First-principles data

Calculations on tetragonal Nb2Co2AlSb (I-42d) with r2SCAN yield an elastic constant (C11) of 325 GPa, an elastic constant (C12) of 98.8 GPa, an elastic constant (C13) of 97.1 GPa, an elastic constant (C33) of 318 GPa, an elastic constant (C44) of 84.9 GPa and an elastic constant (C66) of 86.2 GPa.
With r2SCAN, we obtain for orthorhombic MgPtGa4 (Cmcm) an elastic constant (C44) of 29.5 GPa, an elastic constant (C55) of 50.5 GPa and an elastic constant (C66) of 22.3 GPa.
Calculations on monoclinic Y2Bi2O (C2/m) with r²SCAN+rVV10 yield an elastic constant (C46) of -4.8 GPa.
Calculations on cubic W3Co3N (Fd-3m) with r2SCAN yield an elastic constant (C11) of 494 GPa, an elastic constant (C12) of 200 GPa and an elastic constant (C44) of 108 GPa.